DFT results

| crystal | space group | method | result |
|---|---|---|---|
| tetragonal Pt₅Ag | P4/mmm | r2SCAN meta-GGA | permittivity at 633 nm (ε1) -21; permittivity at 633 nm (ε2) 22 |
| tetragonal LaRhPtP | P4/nmm | r2SCAN meta-GGA | permittivity at 633 nm (ε1) 7.0; permittivity at 633 nm (ε2) 12 |
| trigonal TaMo₃Ga₂C₂ | P3m1 | r2SCAN meta-GGA | permittivity at 633 nm (ε1) 0.17; permittivity at 633 nm (ε2) 17 |
| orthorhombic Ba₃Pt₂In₃ | Cmcm | r2SCAN meta-GGA | permittivity at 633 nm (ε1) -3.8; permittivity at 633 nm (ε2) 11 |
| tetragonal Mg₂Ga₄Ge | I4/mmm | r2SCAN meta-GGA | permittivity at 633 nm (ε1) -2.6; permittivity at 633 nm (ε2) 43 |
| tetragonal Ca₂PdZn₃Al₄ | P4̄m2 | r2SCAN meta-GGA | permittivity at 633 nm (ε1) -5.9; permittivity at 633 nm (ε2) 18 |
| Ca2Ag4ZnGa3 | P-4m2 | r2SCAN meta-GGA | permittivity at 633 nm (ε1) -18; permittivity at 633 nm (ε2) 8.6 |
| tetragonal LaZn₉Al₂ | I4₁/amd | r2SCAN meta-GGA | permittivity at 633 nm (ε1) -15; permittivity at 633 nm (ε2) 35 |
| Ti6CP2 | P-62m | r2SCAN meta-GGA | permittivity at 633 nm (ε1) -3.5; permittivity at 633 nm (ε2) 31 |
| SrRh12Si6 | R-3m | r2SCAN meta-GGA | permittivity at 633 nm (ε1) 1.8; permittivity at 633 nm (ε2) 18 |
| orthorhombic PdAg₃Zn₄ | Pmna | r2SCAN meta-GGA | permittivity at 633 nm (ε1) -14; permittivity at 633 nm (ε2) 11 |
| Ta2WRh9 | P4/mmm | r2SCAN meta-GGA | permittivity at 633 nm (ε1) 13; permittivity at 633 nm (ε2) 44 |
| orthorhombic RhPdSn | Pnma | r2SCAN meta-GGA | permittivity at 633 nm (ε1) -3.0; permittivity at 633 nm (ε2) 17 |
| trigonal Y₃SnS₂ | P3̄m1 | r2SCAN meta-GGA | permittivity at 633 nm (ε1) -2.3; permittivity at 633 nm (ε2) 7.0 |
| tetragonal CrCo₅Ga₄ | P4/mmm | r2SCAN meta-GGA | permittivity at 633 nm (ε1) 5.2; permittivity at 633 nm (ε2) 17 |
| La8AsP3S4 | R-3m | r2SCAN+rVV10 | permittivity at 633 nm (ε1) 4.5; permittivity at 633 nm (ε2) 0.79 |
| La2MgIn | Fm-3m | r2SCAN meta-GGA | permittivity at 633 nm (ε1) -2.0; permittivity at 633 nm (ε2) 22 |
| orthorhombic Ca₂Ag₂Si | Immm | r2SCAN meta-GGA | permittivity at 633 nm (ε1) -7.2; permittivity at 633 nm (ε2) 25 |
| cubic Zr₃NbO | Pm3̄m | r2SCAN meta-GGA | permittivity at 633 nm (ε1) -4.8; permittivity at 633 nm (ε2) 23 |
| monoclinic Ag₂Au₄Ga | C2/m | r2SCAN meta-GGA | permittivity at 633 nm (ε1) -18; permittivity at 633 nm (ε2) 13 |
| Cu6Sn5 | C2/c | r2SCAN meta-GGA | permittivity at 633 nm (ε1) -26; permittivity at 633 nm (ε2) 26 |
| cubic Sm₃TlC | Pm3̄m | r2SCAN meta-GGA | permittivity at 633 nm (ε1) 8.2; permittivity at 633 nm (ε2) 19 |
| orthorhombic Cu₃Au₄Ga | Pmma | r2SCAN meta-GGA | permittivity at 633 nm (ε1) -11; permittivity at 633 nm (ε2) 6.5 |
| tetragonal ThTc₂Si₂ | I4/mmm | r2SCAN meta-GGA | permittivity at 633 nm (ε1) 2.1; permittivity at 633 nm (ε2) 13 |
| tetragonal Mn₃Co₄Ga | I4/mmm | r2SCAN meta-GGA | permittivity at 633 nm (ε1) 18 |
| orthorhombic Ag₂In | Cmcm | r2SCAN meta-GGA | permittivity at 633 nm (ε1) -9.5; permittivity at 633 nm (ε2) 16 |
| cubic ZrMnRh₂ | Fm3̄m | r2SCAN meta-GGA | permittivity at 633 nm (ε1) -1.5; permittivity at 633 nm (ε2) 19 |
| tetragonal Ba₂PdZn₇ | P4̄m2 | r2SCAN meta-GGA | permittivity at 633 nm (ε1) -12; permittivity at 633 nm (ε2) 13 |
| orthorhombic Ti₄N | Cmmm | r2SCAN meta-GGA | permittivity at 633 nm (ε1) 2.9; permittivity at 633 nm (ε2) 22 |
| orthorhombic YNiGe₂ | Cmcm | r2SCAN meta-GGA | permittivity at 633 nm (ε1) 1.7; permittivity at 633 nm (ε2) 16 |
| tetragonal LaAgIn₂ | I4/mmm | r2SCAN meta-GGA | permittivity at 633 nm (ε1) -12; permittivity at 633 nm (ε2) 18 |
| tetragonal Au₇GaSn₂Sb₂ | I4/mmm | r2SCAN meta-GGA | permittivity at 633 nm (ε1) -12; permittivity at 633 nm (ε2) 16 |